GaAl₂AsSb₂ (space group P3m1) | DFT-LDA | unit-cell volume: 159.1 Å³ | number of atoms in the cell: 6
MoSnHfSe₆ (space group P3m1) | rev-vdW-DF2 | unit-cell volume (9 atoms): 213.2 Å³
GeSi₃C₃Sn (space group P3m1) | rMS-RPBEl | unit-cell volume (Z = 2): 227.4 Å³
TiWCAs (space group P-6m2) | DFT (PBEsol) | unit-cell volume (Z = 2): 103.3 Å³ | volume per atom: 12.91 Å³
TaVO₄ (space group Pmc2₁) | HSEsol | unit-cell volume: 144.0 Å³ | number of formula units Z: 2
Er₃Cu₂Ga₃ (space group Cmcm) | r2SCAN meta-GGA | unit-cell volume: 617.6 Å³ | number of formula units Z: 4
InAlGaN₃ (space group Cm) | DFT (PBE) | unit-cell volume (Z = 4): 303.8 Å³ | volume per atom: 12.66 Å³
V₄MoO₁₃ (space group Pmm2) | r2SCAN meta-GGA | unit-cell volume: 235.8 Å³ | number of formula units Z: 1
Hf₂Rh (space group I4/mcm) | PET-OMAD-S (machine-learned potential) | unit-cell volume (Z = 4): 225.7 Å³ | volume per atom: 18.80 Å³
TiRuO₃ (space group R3c) | SevenNet-l3i5 (machine-learned potential) | unit-cell volume (hexagonal axes, Z = 6): 313.0 Å³
Y₄BSe₂S (space group Cmmm) | HSEsol | unit-cell volume (16 atoms): 347.2 Å³
Sn₂Ge₃ (space group Imma) | r2SCAN meta-GGA | unit-cell volume: 552.8 Å³ | number of formula units Z: 4 | volume per atom: 27.64 Å³
TlF (space group Pm-3m) | DFT-LDA | unit-cell volume (Z = 1): 34.37 Å³
V₂O₅ (space group Cc) | SevenNet-0 (machine-learned potential) | unit-cell volume: 536.9 Å³ | number of formula units Z: 4
Zn₄S₃Se (space group P3m1) | Stillinger-Weber (force field) | unit-cell volume: 164.8 Å³ | number of atoms in the cell: 8
CsKTcI6 (space group P312) | r2SCAN+rVV10 | unit-cell volume: 439.9 Å³ | number of formula units Z: 1
W3Au (space group Pm-3n) | r2SCAN meta-GGA | unit-cell volume: 128.3 Å³ | number of formula units Z: 2
BaSr2SnC (space group P4/mmm) | LAK | unit-cell volume (Z = 1): 163.9 Å³ | volume per atom: 32.78 Å³
Pt4Zn2Ga (space group Immm) | optB86b-vdW | unit-cell volume (Z = 2): 205.8 Å³ | volume per atom: 14.70 Å³
beta-Ga₂Se₃ | PET-OMat-S+D3(BJ) (machine-learned potential) | unit-cell volume (Z = 4): 490.5 Å³ | volume per atom: 24.52 Å³
BaSr₇Ti₈O₂₄ (space group Pm-3m) | r2SCANh | unit-cell volume: 477.2 Å³ | number of formula units Z: 1 | volume per atom: 11.93 Å³
Mn₃C (space group Pnma) | MACE-MPA-0 (machine-learned potential) | unit-cell volume (16 atoms): 147.1 Å³
LaAuAsH (space group P3m1) | r2SCAN meta-GGA | unit-cell volume (4 atoms): 75.35 Å³
Mn2FePtPd4 (space group Pmm2) | r2SCAN meta-GGA (remark: not the ground state) | unit-cell volume (Z = 1): 117.8 Å³